iron aluminate (FeAl<sub>2</sub>O<sub>4</sub>) (space group I4<sub>1</sub>/amd, #141) by r2SCAN+U (remark: without scattering by spins) → lattice thermal conductivity along a at 300 K by the Boltzmann equation in r2SCAN+U 15.80 W/(m K), lattice thermal conductivity along b at 300 K by the Boltzmann equation in r2SCAN+U 15.80 W/(m K), lattice thermal conductivity along c at 300 K by the Boltzmann equation in r2SCAN+U 13.40 W/(m K), lattice thermal conductivity in its best direction at 300 K by the Boltzmann equation in r2SCAN+U 15.80 W/(m K), mean lattice thermal conductivity with one isotope of each element at 300 K by the Boltzmann equation in r2SCAN+U 15.05 W/(m K)
Zn<sub>2</sub>Cr<sub>5</sub>(PO<sub>4</sub>)<sub>6</sub> (space group P-1, #2) by r2SCAN+U (remark: without scattering by spins) → lattice thermal conductivity along a at 300 K by the Boltzmann equation in r2SCAN+U 5.29 W/(m K), lattice thermal conductivity along b at 300 K by the Boltzmann equation in r2SCAN+U 4.99 W/(m K), lattice thermal conductivity along c at 300 K by the Boltzmann equation in r2SCAN+U 4.75 W/(m K), lattice thermal conductivity in its best direction at 300 K by the Boltzmann equation in r2SCAN+U 5.35 W/(m K), mean lattice thermal conductivity with one isotope of each element at 300 K by the Boltzmann equation in r2SCAN+U 5.04 W/(m K)